Task: estimate the LDA result for MnCu4Hg5 (P4/mmm).
Answer: ΔH<sub>f</sub> 0.16 eV atom⁻¹

Q: What does LDA give for an In<sub>Ge</sub> center (next to 1 Ge and 3 P) in monoclinic Ge<sub>3</sub>AsP<sub>2</sub> (C2/m) (1 in every 18 substituted)?
A: The calculated widest band gap in the vicinity of the Fermi level is 0.274 eV and the calculated ε(lowest unoccupied) − ε(highest occupied) is 0.000 eV.

Task: estimate the r2SCAN+U result for GaV2O4 (I41/amd).
Answer: average Ga Bader charge 1.93 e, average V Bader charge 1.75 e and average O Bader charge -1.36 e

Task: estimate the r²SCAN result for cubic CoSc<sub>2</sub>S<sub>4</sub> (Fd-3m).
Answer: shear modulus 36 GPa and Young's modulus 94 GPa

Q: What does r2SCAN+rVV10 give for rock salt PbTe?
A: The P<sub>sp</sub> is 0.0 μC/cm².

Task: estimate the PET-OMAD-S (machine-learned potential) result for the (001) surface of Cu3ZnAl2 (Imma) (12.5 Å film).
Answer: surface energy per unit area 0.97 J/m^2

Task: estimate the r2SCAN+rVV10 result for monoclinic Ba<sub>2</sub>AsTe<sub>4</sub> (P2<sub>1</sub>/m).
Answer: shear modulus 13.4 GPa, Young's modulus 34.5 GPa, Poisson's ratio 0.29, theoretical density 5.66 g/cc and bulk modulus 27.4 GPa

Q: What does r2SCAN+rVV10 give for Ho3NTe3 (P21/c)?
A: The ΔH<sub>f</sub> is -1.79 eV atom⁻¹.

Q: What does r²SCAN give for monoclinic SrCa<sub>2</sub>RhO<sub>6</sub> (P2<sub>1</sub>/c)?
A: The abs(C<sub>Q</sub>) for Ca is 3.23 MHz, the highest Ca NQR frequency is 0.630 MHz, the V<sub>zz</sub>(Rh) is -3.11 ×10²¹ V/m² and the EFG asymmetry parameter η at the Rh site is 0.64.

Task: estimate the r²SCAN result for orthorhombic La<sub>2</sub>IrCuSn<sub>4</sub> (Amm2).
Answer: average volume per atom 24.8 Å³/atom

Task: estimate the r²SCAN result for cubic UB<sub>12</sub> (Fm-3m).
Answer: average U Bader charge 1.90 e and average B Bader charge -0.16 e

Q: What does r²SCAN give for CsBaCO3F (P-6m2)?
A: The static dielectric constant κ is 8.1.

Task: estimate the r²SCAN result for tetragonal Mn<sub>3</sub>Si<sub>4</sub> (I4/mmm).
Answer: resistivity–mean free path product along the worst axis 78.3 ×10⁻¹⁶ Ω m² and transport spin polarization P<sub>t</sub> -41 %

Q: What does r2SCAN+SOC give for electron transport in rhombohedral AlSiTe (R-3m) (remark: The undoped crystal's own electrons and holes change the coefficient by 10 μV/K or more up to 10¹⁸ per cm³ at 900 K, and the second set's often at heavier doping and lower temperature too. Those values hang on the gap, and on giving electrons and holes the same relaxation time. r2SCAN usually makes a gap too narrow. HSE06 gives these bands a gap of 1.44 eV)?
A: The S at carrier concentration 1e+18 cm⁻³ and T = 600 K is -689 μV K⁻¹, the S at carrier concentration 1e+19 cm⁻³ and T = 600 K is -491 μV K⁻¹, the S at carrier concentration 1e+20 cm⁻³ and T = 600 K is -296 μV K⁻¹ and the S at carrier concentration 1e+21 cm⁻³ and T = 600 K is -120 μV K⁻¹.

Task: estimate the r²SCAN result for orthorhombic RuGa<sub>6</sub> (Cmcm).
Answer: Fermi-level density of states 0.21 per eV per atom

Task: estimate the HSE result for rhombohedral Ge(SO<sub>4</sub>)<sub>2</sub> (R3).
Answer: calculated energy gap 5.01 eV

Q: What does r²SCAN give for GdHO (F-43m)?
A: The mean Gd spin magnetic moment including the spin polarization it induces is 7 Bohr magnetons.

Q: What does r²SCAN give for monoclinic SrBiO<sub>3</sub>?
A: The ΔH<sub>f</sub> is -2.00 eV atom⁻¹.

Task: estimate the r²SCAN result for tetragonal La<sub>2</sub>FeZnC (P4/mmm).
Answer: electron occupation of the 5d subshell per lanthanum atom 2.4, lanthanum 5d band centre (filled states only, Fermi level at zero) -1.85 eV, electron occupation of the 4f subshell per lanthanum atom 0.2, lanthanum 4f band centre (filled states only, Fermi level at zero) -1.46 eV, electron occupation of the 3d subshell per iron atom 6.6 and iron 3d band centre (filled states only, Fermi level at zero) -2.15 eV

Q: What does BEEF-vdW give for rhombohedral In<sub>4</sub>P<sub>3</sub>As (R3m)?
A: The calculated smallest direct gap is 0.284 eV.

Task: estimate the r2SCAN+rVV10 result for triclinic C<sub>12</sub>H<sub>20</sub>N<sub>6</sub>O<sub>2</sub> (P-1).
Answer: C24 -2.8 GPa, C25 0.2 GPa, C26 -3.4 GPa, C34 3.9 GPa, C35 3.7 GPa and C36 1.0 GPa

Q: What does r2SCAN+rVV10 give for P2/c GdTaO4(010) on F-43m ZnS(110)?
A: The work of interfacial separation is 0.614 J/m^2, the minimum interfacial distance is 2.05 Å and the interface dipole (ID) is -0.691 eV.

Q: What does r²SCAN give for Li4ZrF8 (Pnma)?
A: The C44 is 39.2 GPa, the C55 is 34.3 GPa and the C66 is 45.1 GPa.

Q: What does HSE06+BSE give for Mg3ZnSi2O8 (Cm) (+1% uniaxial strain along [001])?
A: The ground-state direct-exciton binding energy is 0.666 eV and the real part of the complex refractive index at 589 nm with excitonic effects is 1.853.

Q: What does r2SCAN+SOC give for electron transport in monoclinic Cd<sub>2</sub>Zn<sub>2</sub>TeSe<sub>3</sub> (C2)?
A: The S at carrier concentration 1e+18 cm⁻³ and T = 300 K is -214 μV K⁻¹ and the S at carrier concentration 1e+19 cm⁻³ and T = 300 K is -72 μV K⁻¹.

Task: estimate the HSE result for Mn5CrO8 (C2/m).
Answer: calculated energy gap 2.52 eV

Q: What does r²SCAN give for cubic NdMg (Pm-3m)?
A: The Im ε<sub>inter</sub> at ħω = 3 eV is 9.5 and the Im ε<sub>inter</sub> at ħω = 5 eV is 6.3.

Q: What does r2SCAN+rVV10 give for trigonal Pd<sub>5</sub>Te<sub>4</sub> (P3)?
A: The average volume per atom is 22.6 Å³/atom.

Q: What does the study of adsorption in HSE06 (starting from r2SCAN's structures) give for a monoclinic Ti<sub>3</sub>Nb<sub>2</sub>Mo(10-1) slab (P2<sub>1</sub>/m)?
A: The ΔE_O* (HSE06) is -2.928 eV.

Task: estimate the r²SCAN result for Ba4YPt3O12 (C2/m).
Answer: resistivity–mean free path product along the worst axis 161 ×10⁻¹⁶ Ω m² and transport spin polarization P<sub>t</sub> -85 %

Q: What does r²SCAN give for tetragonal SrRhAsF (P4/nmm)?
A: The V<sub>zz</sub>(Sr) is -0.31 ×10²¹ V/m², the EFG asymmetry parameter η at the Sr site is 0.00, the abs(C<sub>Q</sub>) for Sr is 2.27 MHz, the highest Sr NQR frequency is 0.379 MHz, the V<sub>zz</sub>(Rh) is 1.18 ×10²¹ V/m² and the EFG asymmetry parameter η at the Rh site is 0.00.

Task: estimate the r²SCAN result for Mg2HfPt (F-43m).
Answer: ΔH<sub>f</sub> -0.57 eV atom⁻¹